DFT results

C7H10NO6P (P-1); r2SCAN+rVV10; electrons per atom (filled shells, C 2p) 2.7; band centre from the valence band top (filled shells, C 2p) -4.22 eV; electrons per atom (filled shells, H 1s) 0.5; band centre from the valence band top (filled shells, H 1s) -6.10 eV; electrons per atom (filled shells, P 3p) 1.1; band centre from the valence band top (filled shells, P 3p) -5.35 eV
C10H18N2O6Zn2 (P21/c); r2SCAN+rVV10; electrons per atom (filled shells, C 2p) 2.7; band centre from the valence band top (filled shells, C 2p) -5.04 eV; electrons per atom (filled shells, O 2p) 4.9; band centre from the valence band top (filled shells, O 2p) -2.93 eV
C4H10N8NiS2 (C2/c); r2SCAN+rVV10; electrons per atom (filled shells, Ni 3d) 8.5; band centre from the valence band top (filled shells, Ni 3d) -1.21 eV; electrons per atom (filled shells, C 2p) 1.7; band centre from the valence band top (filled shells, C 2p) -6.90 eV; electrons per atom (filled shells, N 2p) 3.8; band centre from the valence band top (filled shells, N 2p) -6.03 eV
rhombohedral Pt4Sc3 (R-3, #148); DFT-r2SCAN; electrons per atom (filled shells, Sc 3d) 1.8; band centre from the Fermi level (filled shells, Sc 3d) -3.05 eV; electrons per atom (filled shells, Pt 5d) 9.1; band centre from the Fermi level (filled shells, Pt 5d) -3.56 eV
rhombohedral Ni2MnY (R-3m, #166); DFT-r2SCAN; electrons per atom (filled shells, Y 4d) 2.2; band centre from the Fermi level (filled shells, Y 4d) -2.26 eV; electrons per atom (filled shells, Mn 3d) 5.6; band centre from the Fermi level (filled shells, Mn 3d) -2.96 eV; electrons per atom (filled shells, Ni 3d) 8.9; band centre from the Fermi level (filled shells, Ni 3d) -1.89 eV
tetragonal TiYSb (P4/nmm, #129); DFT-r2SCAN; electrons per atom (filled shells, Y 4d) 2.3; band centre from the Fermi level (filled shells, Y 4d) -1.90 eV; electrons per atom (filled shells, Ti 3d) 2.9; band centre from the Fermi level (filled shells, Ti 3d) -1.50 eV; electrons per atom (filled shells, Sb 5s) 1.5; band centre from the Fermi level (filled shells, Sb 5s) -10.17 eV
monoclinic Cr2PO4Br (P21/c, #14); r2SCAN+U; electrons per atom (filled shells, Cr 3d) 4.4; band centre from the valence band top (filled shells, Cr 3d) -1.71 eV; electrons per atom (filled shells, P 3p) 1.0; band centre from the valence band top (filled shells, P 3p) -7.71 eV; electrons per atom (filled shells, O 2p) 5.1; band centre from the valence band top (filled shells, O 2p) -5.51 eV
orthorhombic Cu4Mg3P4 (Immm, #71); DFT-r2SCAN; electrons per atom (filled shells, Cu 3d) 9.7; band centre from the Fermi level (filled shells, Cu 3d) -3.81 eV; electrons per atom (filled shells, P 3p) 4.5; band centre from the Fermi level (filled shells, P 3p) -4.29 eV
monoclinic Zn4Pd2Sr3 (C2/m, #12); DFT-r2SCAN; electrons per atom (filled shells, Pd 4d) 9.7; band centre from the Fermi level (filled shells, Pd 4d) -2.84 eV; electrons per atom (filled shells, Zn 3d) 10; band centre from the Fermi level (filled shells, Zn 3d) -7.44 eV
monoclinic Sn5In14S26 (Cm, #8); DFT-r2SCAN; electrons per atom (filled shells, In 5s) 0.9; band centre from the valence band top (filled shells, In 5s) -6.41 eV; electrons per atom (filled shells, In 5p) 1.5; electrons per atom (filled shells, Sn 5s) 1.9; band centre from the valence band top (filled shells, Sn 5s) -5.34 eV; electrons per atom (filled shells, Sn 5p) 1.6
cubic PdBiSe (P213, #198); DFT-r2SCAN; electrons per atom (filled shells, Se 4p) 4.5; band centre from the Fermi level (filled shells, Se 4p) -3.45 eV
tetragonal Al3Zr2 (P4/m, #83); DFT-r2SCAN; electrons per atom (filled shells, Zr 4d) 3.3; band centre from the Fermi level (filled shells, Zr 4d) -1.84 eV; electrons per atom (filled shells, Al 3p) 2.1; band centre from the Fermi level (filled shells, Al 3p) -2.91 eV
triclinic WFeCa2O6 (P-1, #2); r2SCAN+U; electrons per atom (filled shells, Fe 3d) 6.1; band centre from the valence band top (filled shells, Fe 3d) -3.52 eV; electrons per atom (filled shells, W 5d) 3.0; band centre from the valence band top (filled shells, W 5d) -6.16 eV; electrons per atom (filled shells, O 2p) 5.1; band centre from the valence band top (filled shells, O 2p) -4.19 eV
monoclinic RhMg11Ca (C2/m, #12); DFT-r2SCAN; electrons per atom (filled shells, Rh 4d) 9.0; band centre from the Fermi level (filled shells, Rh 4d) -2.05 eV
cubic Pb13Rh4Pr3 (Pm-3n, #223); DFT-r2SCAN; electrons per atom (filled shells, Pb 6p) 2.4; band centre from the Fermi level (filled shells, Pb 6p) -2.79 eV
orthorhombic Sc4As3S (Cmmm, #65); DFT-r2SCAN; electrons per atom (filled shells, S 3p) 4.8; band centre from the Fermi level (filled shells, S 3p) -5.07 eV
tetragonal Au3RhLa2Ge4 (P-4m2, #115); DFT-r2SCAN; electrons per atom (filled shells, Au 5d) 9.5; band centre from the Fermi level (filled shells, Au 5d) -5.58 eV; electrons per atom (filled shells, Ge 4s) 1.5; band centre from the Fermi level (filled shells, Ge 4s) -8.84 eV; electrons per atom (filled shells, Ge 4p) 2.9; band centre from the Fermi level (filled shells, Ge 4p) -3.54 eV
Ti2CoIr9 (P4/mmm); DFT-r2SCAN; electrons per atom (filled shells, Ti 3d) 2.8; band centre from the Fermi level (filled shells, Ti 3d) -2.74 eV; electrons per atom (filled shells, Co 3d) 7.6; band centre from the Fermi level (filled shells, Co 3d) -2.95 eV; electrons per atom (filled shells, Ir 5d) 7.9; band centre from the Fermi level (filled shells, Ir 5d) -3.45 eV
monoclinic Ta3Ti4 (P21/m, #11); DFT-r2SCAN; electrons per atom (filled shells, Ti 3d) 2.9; band centre from the Fermi level (filled shells, Ti 3d) -1.23 eV; electrons per atom (filled shells, Ta 5d) 4.1; band centre from the Fermi level (filled shells, Ta 5d) -1.73 eV
orthorhombic ZnTi2Hf3 (Cmmm, #65); DFT-r2SCAN; electrons per atom (filled shells, Hf 5d) 3.3; band centre from the Fermi level (filled shells, Hf 5d) -1.51 eV; electrons per atom (filled shells, Ti 3d) 2.9; band centre from the Fermi level (filled shells, Ti 3d) -1.19 eV; electrons per atom (filled shells, Zn 3d) 9.9; band centre from the Fermi level (filled shells, Zn 3d) -6.96 eV
monoclinic NpNa3Ge2Te6 (C2/m, #12); r2SCAN+rVV10; electrons per atom (filled shells, Np 6d) 2.4; electrons per atom (filled shells, Np 5f) 4.0; band centre from the Fermi level (filled shells, Np 5f) -1.06 eV; electrons per atom (filled shells, Ge 4s) 1.8; band centre from the Fermi level (filled shells, Ge 4s) -6.94 eV; electrons per atom (filled shells, Ge 4p) 2.1
tetragonal Al5PdNiZr (I4mm, #107); DFT-r2SCAN; electrons per atom (filled shells, Zr 4d) 3.6; band centre from the Fermi level (filled shells, Zr 4d) -2.29 eV; electrons per atom (filled shells, Ni 3d) 9.0; band centre from the Fermi level (filled shells, Ni 3d) -2.19 eV; electrons per atom (filled shells, Pd 4d) 9.3; band centre from the Fermi level (filled shells, Pd 4d) -4.61 eV